Simulation summary

Formula & Symmetry & Functional & Result \\
\hline
AlInGa4P2As4 & C222, no. 21 & optB88-vdW & unit cell volume (Z = 2) 563.9 Å³; volume per atom 23.50 Å³ \\
SrCoSb2S5 & Cmcm, no. 63 & r²SCAN & unit cell volume 917.3 Å³; number of formula units Z 4 \\